Computed values

When Mn2(HPO3)F2 (#62) is calculated with r2SCAN+U, the elastic constant (C11) is 111 GPa, the elastic constant (C12) is 40.1 GPa, the elastic constant (C13) is 43.1 GPa, the elastic constant (C22) is 151 GPa, the elastic constant (C23) is 44.3 GPa and the elastic constant (C33) is 80.1 GPa.
We ran r2SCAN+U on Mn2Fe3Sb(PO4)6 (#146) and found that its elastic constant (C11) is 237 GPa, its elastic constant (C12) is 109 GPa, its elastic constant (C13) is 89.8 GPa, its elastic constant (C33) is 202 GPa, its elastic constant (C44) is 50.4 GPa and its elastic constant (C14) is -0.7 GPa.